Simulation summary

When Sr2ZrSnO6 (space group Amm2) is calculated with CHGNet 0.3.0 (machine-learned potential), the unit-cell volume (20 atoms) is 288.3 Å³.

We ran r2SCAN+rVV10 on MnIn2Te3Se (space group Pmm2) and found that its unit-cell volume is 697.2 Å³, its number of formula units Z is 3 and its volume per atom is 33.20 Å³.

When Hf3PtS4Te4 (space group P2/m) is calculated with r2SCAN+D3(BJ), the unit-cell volume is 317.1 Å³ and the number of atoms in the cell is 12.

We ran r²SCAN on Ti47CuGe48 (space group Pm) and found that its unit-cell volume (Z = 1) is 1531 Å³ and its volume per atom is 15.95 Å³.

When TmZr2Te3 (space group P-62m) is calculated with r2SCAN+rVV10, the unit-cell volume (6 atoms) is 150.7 Å³ and the volume per atom is 25.12 Å³.

When zinc-blende GeC (space group F-43m) is calculated with GGA-PBE, the unit-cell volume is 97.79 Å³ and the number of atoms in the cell is 8.

We ran r2SCAN+U on CoF2 (space group P-31m) and found that its unit-cell volume is 103.0 Å³ and its number of formula units Z is 3.

When B4As3P (space group P-43m) is calculated with HSE, the unit-cell volume is 104.4 Å³ and the number of formula units Z is 1.